Calculated properties

CClP in I4mm, No. 107 by rVV10 -> unit cell volume 181.3 Å³, number of formula units Z 2
AlTaO4 in I-4m2 by DFT (LDA) -> unit cell volume 135.0 Å³, number of formula units Z 2
Au2Mg2Cs2SeS3 in Cm, No. 8 by DFT (r2SCAN) -> unit cell volume 562.8 Å³, number of formula units Z 2
Pt2Sn2TaSe10 in P-3m1, No. 164 by HSE06+D3(BJ) -> unit cell volume 326.0 Å³, number of formula units Z 1
TiCu3 in Pm-3m by SCAN (remark: doubtful: the cell isn't fully relaxed) -> unit cell volume 51.76 Å³, number of formula units Z 1
inverse spinel SnMg2O4 in Imma, No. 74 by DFT (r2SCAN) -> unit cell volume (Z = 4) 323.1 Å³
CuNi3Si8 in Pm-3m, No. 221 by DFT (r2SCAN) -> unit cell volume (Z = 1) 160.9 Å³
Pd2CaGe in Pnma, No. 62 by DFT (r2SCAN) -> unit cell volume 295.0 Å³, number of atoms in the cell 16, volume per atom 18.44 Å³
K2InH6B in P2_1/m, No. 11 by DFT (r2SCAN) -> unit cell volume 330.2 Å³, number of atoms in the cell 20
Sc2CuAl in Fm-3m by SevenNet-l3i5 (machine-learned potential) -> unit cell volume 299.6 Å³, number of atoms in the cell 16
delafossite CuRhO2 in R-3m by DFT-PBE -> unit cell volume (hexagonal axes) 144.8 Å³, number of atoms in the cell 12, volume per atom 12.07 Å³
Zn2HgCdS4 in I-42m, No. 121 by DFT (r2SCAN) -> unit cell volume 359.8 Å³, number of formula units Z 2
Fe2CdSr3O6 in C2/m, No. 12 by SevenNet-l3i5 (machine-learned potential) -> unit cell volume (24 atoms) 355.7 Å³
CuRh2Cr in Pmmm, No. 47 by DFT (r2SCAN) -> unit cell volume (4 atoms) 52.20 Å³
NbSn3Se8 in P2/m by HSE06+D3(BJ) -> unit cell volume 286.0 Å³, number of atoms in the cell 12
WCuSr2O6 in I4/mmm, No. 139 by DFT (r2SCAN) -> unit cell volume (Z = 2) 248.6 Å³
B2 AuLi by PBE+D3(BJ) -> unit cell volume (Z = 1) 28.26 Å³
ReOs3B2 in P3m1 by DFT (r2SCAN) -> unit cell volume (6 atoms) 69.90 Å³
W3Ta2HfC6 in P4/mmm, No. 123 by hybrid DFT (HSE06) -> unit cell volume (12 atoms) 129.3 Å³
InBi in P4/nmm by MACE-MPA-0 (machine-learned potential) -> unit cell volume 127.2 Å³, number of formula units Z 2
CsO3Br in R3m by SevenNet-0 (machine-learned potential) -> unit cell volume (hexagonal axes) 325.7 Å³, number of atoms in the cell 15
W2TiGe6 in C222, No. 21 by DFT (r2SCAN) -> unit cell volume (18 atoms) 274.5 Å³
Sn3Nb4Sc4Ge in I4mm, No. 107 by PET-OMAD-S (machine-learned potential) -> unit cell volume 490.7 Å³, number of atoms in the cell 24
TiCdO3 in R3c, No. 161 by MACE-MPA-0 (machine-learned potential) -> unit cell volume (hexagonal axes, Z = 6) 352.6 Å³